Calculated properties

Task: estimate the HSE06 hybrid DFT result for the (100) face of copper(II) hexafluoroantimonate (P-1, #2) (F-terminated, with F beneath, from the bulk band edges).
Answer: E_vac − E_VBM 11.41 eV

Q: What does r2SCAN meta-GGA give for CeNiAl (P-62m, #189)?
A: The enthalpy of formation is -0.55 eV per atom.

Task: estimate the r2SCAN+rVV10 result for BiTaF8 (P2_1/m, #11).
Answer: dNN(Ta–F) 1.85 Å and dNN(Bi–F) 2.19 Å

Q: What does HSE06 hybrid DFT give for CoHf7Zr8O32 (I-42m, #121)?
A: The calculated Eg is 2.38 eV.